CsLiHfTe3 (Cmcm) by r2SCAN → magnetic moment per atom 0.00 μB per atom